Computed values

Q: What does r²SCAN+U give for A-site-ordered perovskite BiCu3Mn4O12?
A: The hull distance is 17 meV per atom, the DOS(EF) is 0.14 per eV per atom, the bare Sommerfeld coefficient is 6.6 mJ/(mol K²), the mass per unit volume is 6.92 g/cm^3 and the formation energy with SOC is -1.476 eV/atom.

Task: estimate the r2SCAN result for BaYSn3 (space group Cmcm).
Answer: hull distance 86 meV per atom, atomization energy per atom 3.86 eV/atom, DOS(EF) 0.46 per eV per atom, bare Sommerfeld coefficient 5.40 mJ/(mol K²), mass per unit volume 5.91 g/cm^3 and formation energy with SOC -0.676 eV/atom

Task: estimate the PBEsol+DMFT result for Co2HfSi2 (space group I4/mmm) (+1% uniaxial strain along [110]).
Answer: electronic heat capacity coefficient 8.390 mJ/(mol K²)

Q: What does r2SCAN give for Ti3TaN (space group C2/m)?
A: The hull distance is 82 meV per atom, the atomization energy per atom is 6.15 eV/atom, the DOS(EF) is 0.62 per eV per atom, the bare Sommerfeld coefficient is 7.35 mJ/(mol K²), the mass per unit volume is 7.66 g/cm^3 and the formation energy with SOC is -0.798 eV/atom.

Q: What does r²SCAN+rVV10 give for amorphous hafnium lanthanum oxynitride (Hf0.93La0.07O1.087N0.585) (remark: a learned potential made the glass)?
A: The vibrational entropy S_vib at 300 K is 2.55 k_B per atom and the zero-point vibrational energy (ZPVE) is 66.2 meV per atom.

Q: What does r2SCAN give for Mg6PdIn (space group P4/mmm)?
A: The hull distance is 45 meV per atom, the atomization energy per atom is 2.32 eV/atom, the DOS(EF) is 0.30 per eV per atom, the bare Sommerfeld coefficient is 5.60 mJ/(mol K²) and the mass per unit volume is 3.80 g/cm^3.

Q: What does r²SCAN+U give for YMnTeO6 (space group C2/c)?
A: The isochoric heat capacity CV at T = 50 K is 20.7 J/(mol K), the isochoric heat capacity CV at T = 100 K is 62.1 J/(mol K), the isochoric heat capacity CV at T = 200 K is 128.7 J/(mol K), the isochoric heat capacity CV at T = 298 K is 166.5 J/(mol K), the isochoric heat capacity CV at T = 600 K is 206.1 J/(mol K) and the isochoric heat capacity CV at T = 1000 K is 217.8 J/(mol K).

Q: What does PBEsol+DMFT give for CoCu5 (space group P4/mmm) (+2.25% uniaxial deformation along [001], cell otherwise fixed)?
A: The electronic heat capacity coefficient is 39.816 mJ/(mol K²).

Task: estimate the r2SCAN result for Ca2CoRu3Ge4 (space group P-4m2).
Answer: hull distance 15 meV per atom, atomization energy per atom 4.83 eV/atom, DOS(EF) 0.57 per eV per atom, bare Sommerfeld coefficient 13.3 mJ/(mol K²) and mass per unit volume 6.92 g/cm^3

Q: What does r2SCAN give for HfTi3Al2 (space group P-3m1)?
A: The hull distance is 31 meV per atom, the atomization energy per atom is 4.94 eV/atom, the DOS(EF) is 0.95 per eV per atom, the bare Sommerfeld coefficient is 13.50 mJ/(mol K²), the mass per unit volume is 6.02 g/cm^3 and the formation energy with SOC is -0.340 eV/atom.

Q: What does r2SCAN give for MnCo5Pt6 (space group P2/m)?
A: The hull distance is 32 meV per atom, the atomization energy per atom is 5.30 eV/atom, the DOS(EF) is 0.61 per eV per atom, the bare Sommerfeld coefficient is 17.3 mJ/(mol K²), the mass per unit volume is 15.38 g/cm^3 and the formation energy with SOC is -0.211 eV/atom.

Q: What does r²SCAN, quasi-harmonic to first order, at constant pressure, with the electrons' part, if any give for La2Ga2Sn3 (space group C2/m)?
A: The heat capacity at constant pressure at 300 K (r2SCAN) is 176.4 J/(mol K).

Q: What does r2SCAN give for Y2FeSi2 (space group C2/m)?
A: The hull distance is 23 meV per atom, the atomization energy per atom is 5.15 eV/atom, the DOS(EF) is 0.41 per eV per atom, the bare Sommerfeld coefficient is 4.90 mJ/(mol K²) and the mass per unit volume is 4.95 g/cm^3.

Task: estimate the r2SCAN result for Nb4V2Si5 (space group Ibam).
Answer: hull distance 0.0 meV per atom, atomization energy per atom 5.99 eV/atom, DOS(EF) 0.56 per eV per atom, bare Sommerfeld coefficient 14.6 mJ/(mol K²) and mass per unit volume 6.35 g/cm^3

Task: estimate the r2SCAN result for Zr3Cu (space group P4/mmm).
Answer: isochoric heat capacity CV at T = 50 K 38.0 J/(mol K), isochoric heat capacity CV at T = 100 K 73.6 J/(mol K), isochoric heat capacity CV at T = 200 K 92.0 J/(mol K), isochoric heat capacity CV at T = 298 K 96.0 J/(mol K), isochoric heat capacity CV at T = 600 K 98.8 J/(mol K) and isochoric heat capacity CV at T = 1000 K 99.6 J/(mol K)

Q: What does r²SCAN+rVV10 give for TlSb (space group C2/m)?
A: The hull distance is 31 meV per atom, the atomization energy per atom is 2.57 eV/atom, the DOS(EF) is 0.30 per eV per atom, the bare Sommerfeld coefficient is 1.40 mJ/(mol K²), the mass per unit volume is 8.60 g/cm^3 and the formation energy with SOC is 0.037 eV/atom.

Task: estimate the r2SCAN result for Sr2Ag4Ga3Ge (space group P-4m2).
Answer: hull distance 96 meV per atom, atomization energy per atom 3.04 eV/atom, DOS(EF) 0.41 per eV per atom, bare Sommerfeld coefficient 9.6 mJ/(mol K²) and mass per unit volume 6.74 g/cm^3

Q: What does a learned potential, harmonic, on a structure that the potential relaxed and DFT didn't give for NaSr2C6S2 (space group P3m1)?
A: The upper-to-lower edge frequency ratio of the lowest phonon band gap (machine-learning potential, 1 if no gap) is 1, the zero-point vibrational energy (ZPVE) from a machine-learning interatomic potential is 101.9 meV per atom and the vibrational entropy at 298 K by a learned potential is 205 J/(mol K).

Task: estimate the r2SCAN result for SrCaAu2 (space group Amm2).
Answer: hull distance 18 meV per atom, atomization energy per atom 3.50 eV/atom, DOS(EF) 0.63 per eV per atom, bare Sommerfeld coefficient 5.96 mJ/(mol K²), mass per unit volume 7.91 g/cm^3 and formation energy with SOC -0.820 eV/atom

Task: estimate the PBEsol+DMFT result for FeSn2 (space group I4/mcm) (biaxial ε∥ = -0.8%, (001) plane).
Answer: electronic heat capacity coefficient 43.35 mJ/(mol K²)

Task: estimate the r2SCAN result for Zr3Au2Zn9 (space group Immm).
Answer: hull distance 25 meV per atom, atomization energy per atom 2.98 eV/atom, DOS(EF) 0.41 per eV per atom, bare Sommerfeld coefficient 13.6 mJ/(mol K²), mass per unit volume 9.14 g/cm^3 and formation energy with SOC -0.338 eV/atom

Task: estimate the PBEsol+DMFT result for C20H12N4NiS8 (space group P-1) (at a pressure of 4 GPa).
Answer: electronic heat capacity coefficient 22.68 mJ/(mol K²)

Q: What does PBEsol+DMFT give for VPd3 (space group Pm-3m)?
A: The electronic heat capacity coefficient is 72.76 mJ/(mol K²).

Q: What does r2SCAN give for La5Ag4Zn (space group P4/mmm)?
A: The hull distance is 5 meV per atom, the atomization energy per atom is 3.54 eV/atom, the DOS(EF) is 0.77 per eV per atom, the bare Sommerfeld coefficient is 18.2 mJ/(mol K²) and the mass per unit volume is 7.19 g/cm^3.